* NbS₈Ta₅ (Pm): PET-MAD-S 1.6 (machine-learned potential) unit cell volume 268.3 Å³, number of formula units Z 1
* Al2B3N5 (I-4m2): DFT-LDA unit cell volume 148.1 Å³, number of atoms in the cell 20
* WSi2Ru (Fm-3m): GGA-PBE unit cell volume 216.9 Å³, number of atoms in the cell 16
* Li5AgO4 (C2/m): GGA-PBEsol unit cell volume 201.8 Å³, number of formula units Z 2